With TASK, we obtain for Ca2MgPd4Al3 (space group P-4m2) a density of states within about 0.2 eV of the Fermi level of 0.382 states/eV per atom.
With vdW-DF3-opt2, we obtain for orthorhombic Bi3Sn (space group Pmm2) a density of states within about 0.2 eV of the Fermi level of 0.644 states/eV per atom.
Calculations on trigonal ZnHg2Sb2 (space group P3m1) (+1% biaxial strain in the (0001) plane, other dimensions held) with r²SCAN yield a density of states within about 0.2 eV of the Fermi level of 0.405 states/eV per atom, an energy relative to the unstrained cell of 1.601 meV/atom and a mean in-plane stress, positive in tension of 1.036 GPa.
With BLYP, we obtain for orthorhombic Ge5SiC4 (space group Imm2) a density of states within about 0.2 eV of the Fermi level of 0.236 states/eV per atom.
Calculations on B19 PdTi (space group Pmma) (+3.38% shear strain between [001] and [100]) with GGA-PBEsol yield a density of states within about 0.2 eV of the Fermi level of 1.170 states/eV per atom, a mean Fermi velocity of 2.963 10⁵ m/s, an energy relative to the unstrained cell of 1.852 meV/atom and a shear stress of 1.279 GPa.
With BLYP, we obtain for a film, in (110) orientation, of Al5NiCo2Ir2 (about 8 Å thick ({101} on the underlying tetragonal axes), with Pt for the outermost Al) a density of states within about 0.2 eV of the Fermi level of 0.628 states/eV per atom, a spin polarisation near the Fermi level of -17.28 % and a largest spin moment on one atom of 1.158 μB.
Calculations on Mo2Si3C5 (space group R3m) (+2% biaxial strain in the (0001) plane, other dimensions held) with SOGGA yield a density of states within about 0.2 eV of the Fermi level of 0.355 states/eV per atom, an energy relative to the unstrained cell of 14.00 meV/atom and a mean in-plane stress, positive in tension of 9.710 GPa.
Calculations on orthorhombic In2AuNi2Cu (space group Cmmm) (+3% uniaxial strain along [001], other dimensions held) with r²SCAN yield a density of states within about 0.2 eV of the Fermi level of 0.593 states/eV per atom, an energy relative to the unstrained cell of 8.259 meV/atom and a uniaxial stress, positive in tension of 5.266 GPa.
With GGA-PBEsol, we obtain for monoclinic NiCoZr2 (space group P21/m) (+0.5% biaxial strain in the (001) plane) a density of states within about 0.2 eV of the Fermi level of 0.838 states/eV per atom, an energy relative to the unstrained cell of 0.374 meV/atom and a mean in-plane stress, positive in tension of 0.785 GPa.
Calculations on the (110) surface plane of orthorhombic Al2Au2U (space group Cmme) (4.3 Å film) with r²SCAN (remark: not the ground state) yield a density of states within about 0.2 eV of the Fermi level of 0.763 states/eV per atom, a spin polarisation near the Fermi level of 11.55 % and a largest spin moment on one atom of 2.823 μB.
With HSE, we obtain for gamma-CuTi (+3% biaxial strain in the (110) plane, other dimensions held) a density of states within about 0.2 eV of the Fermi level of 0.483 states/eV per atom, a mean Fermi velocity of 4.547 10⁵ m/s, an energy relative to the unstrained cell of 25.06 meV/atom and a mean in-plane stress, positive in tension of 8.690 GPa.
With r2SCAN+D3(BJ), we obtain for an isolated sheet of NbSeTe (two layers, parallel, Se over Nb) a density of states within about 0.2 eV of the Fermi level of 0.985 states/eV per atom and a binding energy of the two layers of 0.456 J/m².
With HSE, we obtain for CoAu5 (space group Cmmm) (remark: not the ground state) a density of states within about 0.2 eV of the Fermi level of 0.250 states/eV per atom, a spin polarisation near the Fermi level of -11.94 % and a largest spin moment on one atom of 2.096 μB.
Calculations on tetragonal VNb4 (space group I4/m) with GGA-PBEsol yield a density of states within about 0.2 eV of the Fermi level of 1.540 states/eV per atom.
Calculations on hexagonal Cu6TaTi2 (space group P6/mmm) with TM yield a density of states within about 0.2 eV of the Fermi level of 0.492 states/eV per atom.
Calculations on hexagonal Al3Ti4 (space group P6/mmm) with WC yield a density of states within about 0.2 eV of the Fermi level of 0.594 states/eV per atom.
With HLE17, we obtain for hexagonal SnPt2 (space group P63/mmc) a density of states within about 0.2 eV of the Fermi level of 0.412 states/eV per atom.
Calculations on orthorhombic GeSiC2 (space group Pmm2) with TPSS yield a density of states within about 0.2 eV of the Fermi level of 0.256 states/eV per atom and a mean Fermi velocity of 7.717 10⁵ m/s.
With TASK, we obtain for rhombohedral ReCsCl6 (space group R-3m) (at 2 GPa) a density of states within about 0.2 eV of the Fermi level of 0.536 states/eV per atom, a spin polarisation near the Fermi level of 100 % and a largest spin moment on one atom of 1.918 μB.
With r2SCAN+SOC, we obtain for Fe4Pt5 (space group I4/mmm) a density of states within about 0.2 eV of the Fermi level of 0.840 states/eV per atom, a largest spin moment on one atom of 3.276 μB and a largest orbital moment on one atom, in size of 0.074 μB.
With GGA-PBEsol, we obtain for the (11-20) surface plane of AlB2-type thorium disilicide (12.3 Å film) a density of states within about 0.2 eV of the Fermi level of 0.646 states/eV per atom.
Calculations on a film, in (10-11) orientation, of Ni2PdCo2 (about 9 Å thick (on the ordered crystal's own axes), with Ru for the outermost Pd) with AM05 yield a density of states within about 0.2 eV of the Fermi level of 1.344 states/eV per atom, a spin polarisation near the Fermi level of -57.95 % and a largest spin moment on one atom of 1.911 μB.
With HSE, we obtain for tetragonal Pt2RhTa (space group P4/mmm) a density of states within about 0.2 eV of the Fermi level of 0.158 states/eV per atom and a mean Fermi velocity of 4.484 10⁵ m/s.
Calculations on orthorhombic Zn3Mg5 (space group Cmmm) (on the lattice of Mg5Au3) with GGA-PBEsol yield a density of states within about 0.2 eV of the Fermi level of 0.338 states/eV per atom.
With GGA-PBEsol, we obtain for the (100) surface plane of tetragonal AgNbHf (space group P4/nmm) (8.5 Å film) a density of states within about 0.2 eV of the Fermi level of 0.839 states/eV per atom.
Calculations on monoclinic RaN2 (space group C2/c) with r2SCAN+SOC yield a density of states within about 0.2 eV of the Fermi level of 0.532 states/eV per atom.
With r²SCAN, we obtain for the (010) surface plane of monoclinic Au6RhZr2 (space group C2/m) (7.7 Å film) a density of states within about 0.2 eV of the Fermi level of 0.589 states/eV per atom.
With GGA-PBEsol, we obtain for the (001) surface plane of tetragonal Pt2Fe (space group I41/amd) (11.5 Å film) a density of states within about 0.2 eV of the Fermi level of 0.918 states/eV per atom and a largest spin moment on one atom of 3.321 μB.
Calculations on an isolated sheet of monoclinic Sn2Ti2SSe7 (space group Cm) (1 layer) with r²SCAN yield a density of states within about 0.2 eV of the Fermi level of 0.169 states/eV per atom.
Calculations on rhombohedral nickel monotelluride (space group R-3m) with r2SCAN+SOC yield a density of states within about 0.2 eV of the Fermi level of 0.521 states/eV per atom and a mean Fermi velocity of 6.164 10⁵ m/s.
Calculations on a film, in (100) orientation, of Zn2Y2Ca (about 12 Å thick (on the ordered crystal's own axes), with Sc for the outermost Y) with HSE yield a density of states within about 0.2 eV of the Fermi level of 0.779 states/eV per atom.
Calculations on Mg2ScCu3 (space group P4/mmm) (on the lattice of Mg2ScPd3) with r²SCAN yield a density of states within about 0.2 eV of the Fermi level of 0.395 states/eV per atom.